DFT results

C4H14Cl2N2Pd (P21/c) by r2SCAN+rVV10 → energy above the convex hull 141 meV/atom, E_coh 3.80 eV atom⁻¹, density 1.99 g/cc
monoclinic La₄Sb₂AsN₂ (C2/m, no. 12) by r2SCAN+rVV10 → intensity reflection coefficient at 450 nm 31 %, intensity reflection coefficient at 550 nm 27 %, intensity reflection coefficient at 633 nm 25 %, intensity reflection coefficient at 650 nm 26 %
monoclinic BaTeS₂O₈ (C2/m, no. 12) by r2SCAN meta-GGA → average QTAIM charge of Ba 1.77 e, average QTAIM charge of Te 1.35 e, average QTAIM charge of S 4.05 e, average QTAIM charge of O -1.40 e
P4̄m2 AlInP₂ (112) [zincblende (110)]/Pm3̄m RbCaF₃ (110) interface by r2SCAN+rVV10 with HSE06 band edges → VBO (AlInP₂ relative to RbCaF₃) 4.90 eV, CBO (AlInP₂ relative to RbCaF₃) -1.63 eV
C10H11Cl2N3Pd (P-1) by r2SCAN+rVV10 → mean atoms-in-molecules (AIM) basin volume for Pd 19.2 Å³, mean atoms-in-molecules (AIM) basin volume for C 9.8 Å³, mean atoms-in-molecules (AIM) basin volume for N 11.3 Å³, mean atoms-in-molecules (AIM) basin volume for H 5.8 Å³, mean atoms-in-molecules (AIM) basin volume for Cl 30.6 Å³
CaCuZnGe2 (I-4m2) by r2SCAN meta-GGA → number of electrons in occupied 3d states per Cu atom 9.8, centre of gravity of the occupied Cu 3d states with respect to the Fermi energy -3.38 eV, number of electrons in occupied 3d states per Zn atom 10, centre of gravity of the occupied Zn 3d states with respect to the Fermi energy -7.90 eV, number of electrons in occupied 4s states per Ge atom 1.6, centre of gravity of the occupied Ge 4s states with respect to the Fermi energy -9.14 eV
triclinic KHg₂NpBr₈ (P1̄, no. 2) by r2SCAN+rVV10 → Np-projected spin moment magnitude from a calculation with spin-orbit coupling 3.62 μ_B, net spin magnetic moment including spin–orbit interaction 3.88 μB per formula unit
LiSrBeO(BO3) (P31c) by HSE06 hybrid DFT → calculated Eg^dir 5.58 eV
hexagonal Sc₂RuZn₃ (P6₃/mmc, no. 194), spin-orbit: if heavy by r2SCAN with the coupling to phonons → γ (r2SCAN, with SOC correction if any) 16.62 mJ/(mol K²)
trigonal CaPdTeO₆ (P3̄1c, no. 163) by r2SCAN meta-GGA → density 5.28 g/cc, formation energy with respect to competing phases -61 meV/atom, E_coh 4.35 eV atom⁻¹
tetragonal V₃IrPt₂ (P4/mmm, no. 123) by r2SCAN meta-GGA → density of states at the Fermi energy including spin-orbit interaction 0.69 per eV per atom, spin-orbit-corrected cohesive energy E_coh 5.71 eV atom⁻¹
P6̄2m Pt₂Ge (101̄0)/Fm3̄m BaO (100) interface by r2SCAN+rVV10 with HSE06 band edges (remark: this method failed a lab check: a barrier's change between two metals on one substrate) → electron barrier height 1.51 eV, hole barrier height 1.72 eV
orthorhombic ordered Ti₃Ta₀.₅Nb₀.₅ (Pmm2, no. 25), 1/1 SL by LAK → density of states within about 0.4 eV of the Fermi energy 1.135 states/eV per atom
tetragonal SrPt₂Bi₂ (P4/nmm, no. 129) by r2SCAN+rVV10 → density of states at the Fermi energy including spin-orbit interaction 0.51 per eV per atom
triclinic C₁₁H₁₂CoN₂O₄ (P1̄, no. 2) by HSE06 hybrid DFT → calculated Eg^dir 4.53 eV
Li3Cu2HP4O14 (P-1) by r2SCAN+U → net magnetization 0.00 μB/atom